DFT results

With r²SCAN, we obtain for trigonal Sc3ZrGe2C2 (space group P3m1, No. 156) a real dielectric function ε1(633 nm) of 0.33 and an imaginary permittivity ε″ at 633 nm of 20.

Calculations on triclinic Mg3In2Ga2 (space group P-1, No. 2) with r²SCAN yield a real dielectric function ε1(633 nm) of -33 and an imaginary permittivity ε″ at 633 nm of 30.

Calculations on monoclinic Hf4Cu2S (space group C2/m, No. 12) with r²SCAN yield a real dielectric function ε1(633 nm) of -0.79 and an imaginary permittivity ε″ at 633 nm of 16.

Calculations on rhombohedral LaNiRhGa (space group R3m, No. 160) with r²SCAN yield a real dielectric function ε1(633 nm) of 0.65 and an imaginary permittivity ε″ at 633 nm of 23.

Calculations on HfTa4Mo (space group C2/m) with r²SCAN yield a real dielectric function ε1(633 nm) of -4.2 and an imaginary permittivity ε″ at 633 nm of 17.

With r2SCAN+rVV10, we obtain for monoclinic Y6Sb2Te3S (space group C2/m, No. 12) a real dielectric function ε1(633 nm) of 3.5 and an imaginary permittivity ε″ at 633 nm of 5.4.

Calculations on CuAuAl (space group C2/m) with r²SCAN yield a real dielectric function ε1(633 nm) of -15 and an imaginary permittivity ε″ at 633 nm of 12.

With r²SCAN, we obtain for Ba2Pd6AgB (space group R-3m) a real dielectric function ε1(633 nm) of 0.08 and an imaginary permittivity ε″ at 633 nm of 22.

With r²SCAN, we obtain for rhombohedral Hf5CN4 (space group R-3m, No. 166) a real dielectric function ε1(633 nm) of -12 and an imaginary permittivity ε″ at 633 nm of 1.8.

Calculations on orthorhombic Ba2ZrO3 (space group Immm, No. 71) with r²SCAN yield a real dielectric function ε1(633 nm) of 4.0 and an imaginary permittivity ε″ at 633 nm of 3.0.

With r²SCAN, we obtain for LaPd4Si2 (space group P42/mnm) a real dielectric function ε1(633 nm) of -3.7 and an imaginary permittivity ε″ at 633 nm of 16.

With r²SCAN, we obtain for TmRh2Ge2 (space group I4/mmm) a real dielectric function ε1(633 nm) of -0.78 and an imaginary permittivity ε″ at 633 nm of 16.

With r²SCAN, we obtain for tetragonal Ba2Pd4In3Sn (space group P-4m2, No. 115) a real dielectric function ε1(633 nm) of -13 and an imaginary permittivity ε″ at 633 nm of 11.

With r²SCAN, we obtain for monoclinic PdAg4Au (space group C2/m, No. 12) a real dielectric function ε1(633 nm) of -9.3 and an imaginary permittivity ε″ at 633 nm of 9.2.

Calculations on orthorhombic WRuPd (space group Cmcm, No. 63) with r²SCAN yield a real dielectric function ε1(633 nm) of 2.4 and an imaginary permittivity ε″ at 633 nm of 38.

With r2SCAN+rVV10, we obtain for monoclinic Ag2MgCl5 (space group C2/m, No. 12) a real dielectric function ε1(633 nm) of 2.5 and an imaginary permittivity ε″ at 633 nm of 1.1.

Calculations on orthorhombic Ca2Cu2Ga (space group Immm, No. 71) with r²SCAN yield a real dielectric function ε1(633 nm) of -10 and an imaginary permittivity ε″ at 633 nm of 10.

With r²SCAN, we obtain for SrNi3Zn9 (space group C2/m) a real dielectric function ε1(633 nm) of -5.0 and an imaginary permittivity ε″ at 633 nm of 19.

With r²SCAN, we obtain for tetragonal CaRh2Zn4 (space group P42/mnm, No. 136) a real dielectric function ε1(633 nm) of -7.2 and an imaginary permittivity ε″ at 633 nm of 16.

With r²SCAN, we obtain for ErPtBi (space group F-43m) a real dielectric function ε1(633 nm) of 17 and an imaginary permittivity ε″ at 633 nm of 19.

With r²SCAN, we obtain for orthorhombic Ba3CuAu3 (space group Imm2, No. 44) a real dielectric function ε1(633 nm) of -3.1 and an imaginary permittivity ε″ at 633 nm of 11.

With r²SCAN, we obtain for hexagonal ScMn3Si2 (space group P6/mmm, No. 191) a real dielectric function ε1(633 nm) of 7.1 and an imaginary permittivity ε″ at 633 nm of 22.

With r²SCAN, we obtain for monoclinic Ag5SnSe6 (space group C2/m, No. 12) a real dielectric function ε1(633 nm) of -0.56 and an imaginary permittivity ε″ at 633 nm of 4.8.

With r²SCAN, we obtain for orthorhombic SrCaRh2In4 (space group Amm2, No. 38) a real dielectric function ε1(633 nm) of -3.6 and an imaginary permittivity ε″ at 633 nm of 11.